Simulation summary

Crystal	Space group	Method	Remark	Magnetic moment [μB per formula unit]
cobalt(IV) fluoride	No. 143	r2SCAN+U	the magnetic order is undecided	1.0